## Zr3InN (space group Cmcm), spin-orbit: if heavy
phonons alone in r2SCAN, at 300 K results
electron-phonon resistivity ρ$_{e}$-ph at T = 300 K: 33.31 μΩ cm
electron λ$_{mfp}$ (300 K, r2SCAN, any SOC correction applied): 5.5 nm

## antifluorite K$_{2}$S, potassium vacancy hopping, charge state -1
HSE06 results
remark: not checked against measurements
activation energy for one nearest-neighbor hop (3.70 Å): 0.28 eV

## La$_{2}$Zn$_{2}$Sn (space group P4/mbm)
r2SCAN results
number of 5s electrons per tin atom in filled states: 1.5
occupied Sn 5s band center relative to the Fermi level: -7.50 eV
number of 5p electrons per tin atom in filled states: 3.3
occupied Sn 5p band center relative to the Fermi level: -2.27 eV

## ZrNb$_{3}$O$_{6}$ (space group R-3)
HSE06 + SOC results
intrinsic Seebeck coefficient along the a axis at 900 K: 392 μV K⁻¹
undoped thermopower at 900 K with ∇T along c: -260 μV K⁻¹

## C20H14ClN (space group P-1)
r2SCAN+rVV10 results
zz component of the N electric-field-gradient tensor in its principal axis system: -9.44 ×10²¹ V/m²
η of the EFG at N: 0.22
absolute value of the nuclear quadrupole coupling constant of nitrogen: 4.67 MHz
highest-frequency N NQR line: 3.75 MHz
zz component of the Cl electric-field-gradient tensor in its principal axis system: 34.1 ×10²¹ V/m²
η of the EFG at Cl: 0.12

## CsSc$_{4}$Se$_{4}$S$_{2}$ (space group P2/m)
r2SCAN results
ρ: 3.90 g/cm³
decomposition energy ΔE$_{d}$ (compound minus competing phases): 38 meV per atom
cohesive energy: 4.97 eV atom⁻¹
total density of states (TDOS) at E$_{F}$: 0.28 per eV per atom

## Ba$_{8}$Pd$_{3}$P (space group R-3m)
r2SCAN+rVV10 results
bulk modulus B: 14 GPa

## spinel ZnSc$_{2}$Se$_{4}$
r2SCAN results
mean energy of the longitudinal polar phonons: 33 meV

## Ca$_{3}$Fe$_{2}$O$_{5}$ (space group Immm)
r2SCAN results
minimum optical phonon frequency ω$_{min}$ at the Γ point (imaginary modes negative): 102.5 cm⁻¹

## La3Co2Ni4 (space group C2/m)
r2SCAN results
46 component of the elastic stiffness tensor in Voigt notation: -1.2 GPa

## Zr5NiSn3 (space group P63/mcm), 119Sn Mössbauer spectrum
r2SCAN results
Sn isomer shift relative to CaSnO$_{3}$ or SnO$_{2}$: 1.71 mm/s
tin quadrupole splitting Δ: -0.92 mm/s
zz component of the Sn electric-field-gradient tensor in its principal axis system: 9.99 ×10²¹ V/m²
η of the EFG at Sn: 0.85

## Rh$_{2}$AgSn (space group Fm-3m), 119Sn Mössbauer spectroscopy
r2SCAN results
Sn isomer shift relative to CaSnO$_{3}$ or SnO$_{2}$: 1.39 mm/s
tin quadrupole splitting Δ: 0.00 mm/s

## In$_{3}$PAsSb (space group Pm), +1% (001) biaxial strain
r2SCAN results
E$_{strain}$: 2.057 meV per atom
mean biaxial stress (tension positive): 1.113 GPa

## Na$_{3}$GaS$_{3}$ (space group P2$_{1}$/c)
r2SCAN results
11 component of the elastic stiffness tensor in Voigt notation: 47.1 GPa
12 component of the elastic stiffness tensor in Voigt notation: 14.5 GPa
13 component of the elastic stiffness tensor in Voigt notation: 22.6 GPa
22 component of the elastic stiffness tensor in Voigt notation: 46.5 GPa
23 component of the elastic stiffness tensor in Voigt notation: 21.8 GPa
33 component of the elastic stiffness tensor in Voigt notation: 45.9 GPa

## cubic EuF$_{2}$
HSE06+D3 results
elastic modulus C$_{33}$: 124 GPa
elastic modulus C$_{44}$: 30.9 GPa
elastic modulus C$_{66}$: 30.9 GPa
lab value: C44 29.91 GPa (single crystal)

## HfCuGaAl (space group Pmmm)
r2SCAN results
44 component of the elastic stiffness tensor in Voigt notation: 90.5 GPa
55 component of the elastic stiffness tensor in Voigt notation: 82.0 GPa
66 component of the elastic stiffness tensor in Voigt notation: 98.6 GPa

## LiNpCl$_{5}$ (space group C2/c)
r2SCAN+rVV10 results
μ$_{0M}$: 0.17 T

## Pb$_{2}$SSe (space group P4/nmm), (001)-oriented surface, 12.3 Å thin film
HSE06 results
γ$_{surf}$: 0.12 J/m²

## Pt3RhO5 (space group P2/m)
r2SCAN+rVV10 results
ρ: 12.03 g/cm³
decomposition energy ΔE$_{d}$ (compound minus competing phases): 77 meV per atom
cohesive energy: 4.87 eV atom⁻¹
total density of states (TDOS) at E$_{F}$: 0.32 per eV per atom

## Sr$_{3}$AlSb$_{3}$ (space group Cmce), tellurium-for-antimony substitution, Wyckoff position 16g (0.16, 0.21, 0.62), chemical potential limit giving the lowest defect formation energy
r2SCAN+rVV10 with HSE06 band edges results
remark: further charges may be stable
defect formation energy ΔH$_{D}$,q (q = +1, E$_{F}$ = E$_{V}$): 0.02 eV
defect formation energy ΔH$_{D}$,q (q = 0, E$_{F}$ = E$_{V}$): 1.02 eV

## Sr$_{2}$Ir$_{2}$In$_{3}$ (space group C2/m)
r2SCAN results
remark: metallic, and in good metals electrons carry most of the heat
B/G ratio: 2.13
longitudinal elastic wave velocity (v$_{l}$): 3.61 km/s
sound velocity v$_{T}$ (shear mode): 1.94 km/s
average acoustic velocity: 2.17 km/s
Debye temperature (Θ$_{D}$): 223 K
amorphous limit of the lattice thermal conductivity: 0.50 W/(m K)

## KNaCa$_{2}$I$_{2}$Br$_{4}$ (space group Amm2)
r2SCAN+D4 results
remark: doubtful
hole effective mass m$_{h}$* harmonically averaged over directions: 1.141 m_e

## C$_{8}$H$_{5}$NiS$_{5}$ (space group P2$_{1}$)
r2SCAN+rVV10 shifted to the HSE06 gap results
computed excess of the optical onset over the energy gap: 0.03 eV
direct optical absorption onset E$_{onset}$ at 10 μm⁻¹: 1.42 eV
ideal solar cell efficiency for a 0.5 μm thick absorber with direct absorption only: 27.6 %

## CrPt6Bi (space group P4/mmm)
PBEsol results
electronic density of states near the Fermi level (within about 0.2 eV): 1.104 states/eV per atom
spin polarization near the Fermi level: 55.11 %
maximum spin magnetic moment on a single atom: 2.715 μB